1. I4̄2d ZnGeAs₂(110) on a P6₁ In₂Se₃(101̄0) substrate: r2SCAN+rVV10 work of separation per unit area 0.65 J m⁻², shortest nearest-neighbour distance across the interface 2.39 Å, interfacial dipole -0.19 eV
2. CoInPaS₃ [Cmcm]: DFT (r2SCAN) cell volume per atom 23.0 Å3/atom
3. Au₃In₄ [Cmmm]: DFT (r2SCAN) cell volume per atom 23.2 Å3/atom
4. HfMnPt₆ [P4/mmm]: DFT (r2SCAN) ε_2^inter(0.5 eV) 28, ε_2^inter(0.75 eV) 31, ε_2^inter(1 eV) 27, ε_2^inter(1.25 eV) 27, ε_2^inter(1.5 eV) 24, ε_2^inter(2 eV) 31
5. CsInO₂ [I4̄2d]: DFT (r2SCAN) main component V_zz of the EFG tensor at Cs 5.77 ×10²¹ V/m², electric field gradient asymmetry η at the cesium nucleus 0.00, magnitude of the Cs quadrupole coupling constant 0.479 MHz, frequency of the uppermost Cs NQR line 0.103 MHz, main component V_zz of the EFG tensor at In 5.71 ×10²¹ V/m², electric field gradient asymmetry η at the indium nucleus 0.00
6. zincblende gallium antimonide, Pd diffusing interstitially, net charge 0: DFT (r2SCAN) migration barrier for 3D percolation 0.35 eV
7. ReVB₂ [Amm2]: DFT (PBEsol) E_f -0.62 eV atom⁻¹
8. CrRh₂Se₄ [C2/m], magnetic moments in a 120° spiral: DFT (LDA) magnetic moment per atom 0.00 μB/atom
9. TiVSi₄ [C2/m], neutral vacancy on the vanadium sublattice (v_V), 36-atom simulation cell: AM05 DOS within ~0.4 eV of E_F 0.403 states/eV per atom
10. MgZnSe₂ [Pna2₁], Zn-on-Se antisite defect (ZnSe), 4a position with (x, y, z) = (0.07, 0.62, 0.37): r2SCAN+rVV10 with HSE06 band edges (remark: further charges may be stable) transition level ε(+/2+) measured from the VBM 1.44 eV, transition level ε(+/2+) measured down from the CBM 1.69 eV, transition level ε(0/+) measured from the VBM 1.89 eV, transition level ε(0/+) measured down from the CBM 1.24 eV, transition level ε(−/0) measured from the VBM 2.65 eV, transition level ε(−/0) measured down from the CBM 0.47 eV
11. InRuF6 [R-3]: DFT (r2SCAN) n(F 2p) per atom summed over filled states 5.5, F 2p-band center vs. VBM (occupied states) -5.39 eV
12. CsRbNpO₄ [I4mm]: DFT (r2SCAN) energy above the convex hull 5 meV/atom, cohesive energy 5.15 eV atom⁻¹, D_calc 6.26 g/cm³, energy of formation including the spin-orbit interaction -2.731 eV atom⁻¹
13. RaSrSTe [R3m], uniaxially strained by +1% along [0001]: DFT (r2SCAN) lowest zone-center optical phonon frequency (negative if imaginary) 66.30 cm^-1, orientationally averaged electronic relative permittivity ε_r,∞ 4.879, isotropically averaged refractive index n(λ → ∞) 2.209, refractive index difference n_e − n_o 0.007
14. zinc aluminate spinel, vacancy on the Zn sublattice (VZn), in the growth limit that most favours this defect: r2SCAN with HSE06 band edges defect formation energy ΔH_D,q (q = +4, E_F = E_V) 3.11 eV, defect formation energy ΔH_D,q (q = +2, E_F = E_V) 3.26 eV, defect formation energy ΔH_D,q (q = -1, E_F = E_V) 5.84 eV, defect formation energy ΔH_D,q (q = -2, E_F = E_V) 8.27 eV
15. PdAuZn [Cm], under biaxial strain of -1.5% in the (001) plane: DFT (r2SCAN) (remark: without LO-TO splitting) highest-frequency Γ mode without LO–TO splitting 195 cm^-1
16. 6H-Ba₃InRu₂O₉: DFT (r2SCAN) hole effective mass in the ab plane 3.2 m_0, hole mass parallel to the c-axis 20 m_0
17. AgGa4Al7 [P-3m1]: DFT (r2SCAN) real dielectric function ε_1(633 nm) -53, imaginary dielectric function ε_2(633 nm) 22
18. body-centered cubic molybdenum: r2SCAN+D4 elastic tensor component C33 503 GPa, elastic tensor component C44 108 GPa, elastic tensor component C66 108 GPa [measured: C44 109.2 GPa (single crystal, 273 K)]
19. AgAl₃As₂Se₂ [P4̄m2], Se-on-Al antisite defect (SeAl), Wyckoff position 1d (0, 0, 0.5): hybrid DFT (HSE06) transition level ε(0/+) measured from the VBM 0.92 eV, transition level ε(0/+) measured down from the CBM 1.14 eV, transition level ε(−/0) measured from the VBM 1.06 eV, transition level ε(−/0) measured down from the CBM 1.00 eV
20. LiMg₃Zn [Cmcm]: DFT (r2SCAN) E_f -0.10 eV atom⁻¹
21. Tl2Zr2S5 [C2/c]: r2SCAN+rVV10 energy above the convex hull 68 meV/atom, cohesive energy 4.88 eV atom⁻¹, D_calc 5.33 g/cm³, energy of formation including the spin-orbit interaction -1.281 eV atom⁻¹
22. LaTiSe₃ [Pnma]: DFT (r2SCAN) Néel temperature 48 K, MFA critical temperature T_c 85 K, θ_CW -63 K, magnon energy bandwidth 50 meV, largest spin-wave velocity 22 km s⁻¹, lowest spin-wave speed c_min 7.2 km s⁻¹
23. Nd₂Ni₂In [P4/mbm]: DFT (r2SCAN) E_f -0.44 eV atom⁻¹
24. CsCaP [P4/nmm], at 2 GPa: DFT (r2SCAN) volumetric strain -6.845 %